Simulation summary

Calculations on an IrO2 (100) contact on cubic HfO2 (111) with r2SCAN+rVV10 with HSE06 band edges (remark: this method failed a lab check: a barrier's change between two metals on one substrate) yield an n-SBH of 3.04 eV and a p-SBH of 2.39 eV.
With r2SCANh, we obtain for Al2SiTe in I-42d, #122 a theoretical direct gap Eg^dir of 1.70 eV, a theoretical band-gap energy (incl. SOC) of 1.58 eV and a mass per unit volume of 3.31 g/cm3.
Calculations on the CsAl2SbTe2(001) surface in P42/mmc, #131 (atoms: as cut) with HSE06, as a correction to r2SCAN+rVV10 yield a surface ionization potential from the HSE06 hybrid functional of 1.20 eV and a surface electron affinity (EA) from the HSE06 hybrid functional of -0.48 eV.
Calculations on LaTiN2 in P4/nmm, #129 with DFT-r2SCAN yield a mean Bader effective charge QB of La of 1.56 e, a mean Bader effective charge QB of Ti of 1.91 e and a mean Bader effective charge QB of N of -1.74 e.